Computed values

monoclinic Ga1 Li2 Mn1 Se4 [P2/m] (same cell size and shape as Li2ScMnSe4) was studied in r2SCAN, where its average nearest-neighbor distance ⟨dNN⟩ equals 2.649 Å and its ⟨d⟩ from the Ga site to its 6 NNs equals 2.619 Å.